First-principles data

Hf₃ZnO (Cmcm, #63) | Eliashberg theory (on r²SCAN's linear response, with PBEsol's spin-orbit correction) | Sommerfeld coefficient γ in r2SCAN, with any correction for spin-orbit coupling 8.93 mJ/(mol K²) | superconducting temperature by anisotropic Eliashberg theory in r2SCAN, with any correction for spin-orbit coupling 1.1 K | electron-phonon coupling λ 0.50 | superconducting temperature by isotropic Eliashberg theory 1.0 K | spread of the superconducting gap over the Fermi surface in r2SCAN, with any correction for spin-orbit coupling 25 % | London penetration depth without defects 64.8 nm
La2Y2Ag (I4/mmm) | r²SCAN | energy of formation -0.12 eV/atom